Simulation summary

Positive charge carriers (holes) in famatinite (Cu₃SbS₄) was studied in r2SCAN+SOC (remark: The undoped crystal's own electrons and holes change the coefficient by 10 μV/K or more up to 10²¹ per cm³ at 300 K, up to 10²¹ at 600 K and up to 10²¹ at 900 K, and the second set's often at heavier doping and lower temperature too. Those values hang on the overlap, and on giving electrons and holes the same relaxation time. r2SCAN can close a real gap. HSE06 gives these bands a gap of 0.43 eV), where its S at carrier concentration 1e+18 cm⁻³ and T = 900 K equals 48 μV/K, its S at carrier concentration 1e+19 cm⁻³ and T = 900 K equals 49 μV/K, its S at carrier concentration 1e+20 cm⁻³ and T = 900 K equals 57 μV/K and its S at carrier concentration 1e+21 cm⁻³ and T = 900 K equals 96 μV/K.

Within SevenNet-l3i5+D3(BJ) (machine-learned potential), Ag1 F3 Na2 [Immm] (remark: without LO-TO splitting) is found to have a highest-frequency Γ mode without LO–TO splitting of 281 cm-1.

Se4 V1 [C2/c] (at 300 kelvin) was studied in r2SCAN+rVV10, where its percentage ratio of third-order to harmonic forces under classical thermal sampling equals 19, its percentage of the inverse lifetime of heat-carrying phonons due to four-phonon collisions equals 10 and its percentage contribution of tunneling to thermal conductivity equals 4.

Within HSE06+SOC, positive charge carriers (holes) in Ca1 O6 Pb2 U1 [P2₁/c] is found to have a S at carrier concentration 1e+18 cm⁻³ and T = 900 K of 743 μV/K, a S at carrier concentration 1e+19 cm⁻³ and T = 900 K of 545 μV/K, a S at carrier concentration 1e+20 cm⁻³ and T = 900 K of 348 μV/K and a S at carrier concentration 1e+21 cm⁻³ and T = 900 K of 160 μV/K.

La1 O4 Sr1 V1 [Cmcm] was studied in DFT (PBEsol), where its net magnetization equals 0.26 μB/atom.

BaSi [Cmcm] was studied in r2SCAN+SOC (remark: The undoped crystal's own electrons and holes change the coefficient by 10 μV/K or more up to 10²⁰ per cm³ at 300 K, up to 10²⁰ at 600 K and up to 10²¹ at 900 K, and the second set's often at heavier doping and lower temperature too. Those values, of which some even have their sign reversed, hang on the overlap, and on giving electrons and holes the same relaxation time. r2SCAN can close a real gap. HSE06 gives these bands no gap), where its intrinsic Seebeck coefficient at 300 K equals -3 μV/K, its intrinsic Seebeck coefficient at 600 K equals -3 μV/K and its intrinsic Seebeck coefficient at 900 K equals -7 μV/K.

Within r2SCAN meta-GGA, Cu2 In1 Y1 [Pmma] is found to have a PDOS(E_F) of yttrium 4d orbitals per eV per atom of Y of 1.03, a PDOS(E_F) of copper 3d orbitals per eV per atom of Cu of 0.16, a PDOS(E_F) of indium 5s orbitals per eV per atom of In of 0.041 and a PDOS(E_F) of indium 5p orbitals per eV per atom of In of 0.46.

Within r2SCAN meta-GGA, La1 Ni1 Si1 [P2₁/c] is found to have a plasma frequency of 2.56 eV, an rms Fermi velocity ⟨v_F²⟩^(1/2) of 2.69 ×10⁵ m/s, a ρ_0λ product of 21.9 ×10⁻¹⁶ Ω m², a minimum plasma energy ħω_p of 2.26 eV, a maximum plasma frequency of 2.90 eV and a ρ_0λ along the best axis of 17.4 ×10⁻¹⁶ Ω m².

Sc2RuAl3 [P63/mmc] was studied in r2SCAN meta-GGA, where its modulus of rigidity equals 74.6 GPa, its elastic modulus equals 186 GPa, its transverse contraction ratio equals 0.24, its D_calc equals 4.38 g/cc, its bulk modulus B equals 121 GPa and its universal elastic anisotropy (A_U) equals 0.16.

Within r2SCAN meta-GGA, Al2 Ga4 Y3 [C2/m] is found to have a nearest-neighbour Ga–Al distance of 2.44 Å, a Ga–Ga nearest-neighbor distance of 2.44 Å and a nearest-neighbour Y–Ga distance of 3.14 Å.

Ba4 Ca1 Sr8 [R3̄m] was studied in r2SCAN meta-GGA, where its average Bader volume of Ba equals 52.6 Å^3, its average Bader volume of Sr equals 56.5 Å^3 and its average Bader volume of Ca equals 80.8 Å^3.

Within r2SCAN+rVV10, chromium tritelluride (CrTe₃) [P2₁/c] is found to have an energy above the ground-state hull of 2 meV per atom, an energy of cohesion of 3.10 eV/atom, a D_calc of 6.18 g/cc and a SOC-corrected formation energy of -0.281 eV/atom.

Zr2Co2Au [P4/mbm] was studied in r2SCAN meta-GGA, where its average Bader volume of Zr equals 13.6 Å^3, its average Bader volume of Co equals 15.7 Å^3 and its average Bader volume of Au equals 23.6 Å^3.

Within r2SCAN+U, Cr1 O4 Sn1 [C2/m] is found to have a Curie point temperature of 89 K, a molecular-field ordering temperature of 218 K, a Weiss temperature of 218 K, a bandwidth of the spin-wave dispersion of 110 meV, a quadratic spin-wave dispersion coefficient of 58 meV Å² and an exchange stiffness of 0.72 pJ/m.

A two-dimensional crystal of At1 Br1 Mg1 [C2/m] (1-layer) was studied in r2SCAN+D3(BJ), where its cleaving energy equals 0.20 J m-2.

Within r2SCAN meta-GGA, Al1 Hf2 Zn1 [Amm2] is found to have an ε_1 at 633 nm of 1.2 and an imaginary permittivity ε″ at 633 nm of 14.